Crystal; Space group; Theory; Interband imaginary permittivity ε″ at 0.5 eV; Interband imaginary permittivity ε″ at 0.75 eV; Interband imaginary permittivity ε″ at 1 eV; Interband imaginary permittivity ε″ at 1.25 eV; Interband imaginary permittivity ε″ at 1.5 eV; Interband imaginary permittivity ε″ at 2 eV
Sc5Ru4Zn; P4/mmm; DFT (r2SCAN); 48; 14; 8.5; 6.8; 8.2; 11
rhombohedral V₂MoCr; R-3m, no. 166; DFT (r2SCAN); 80; 52; 56; 43; 28; 31